Simulation summary

At the r2SCAN+rVV10 level, CaC₁₂ (space group P6/mmm, no. 191) shows a layer strain when freed of 0.0 %, a layer spacing in the crystal of 7.74 Å and a shortest contact between layers of 3.21 Å.
At the r2SCAN+rVV10 level, Zr(HPO₃)₂ (space group P3̄, no. 147) shows a layer strain when freed of -1.9 %, a layer spacing in the crystal of 5.30 Å and a shortest contact between layers of 2.76 Å.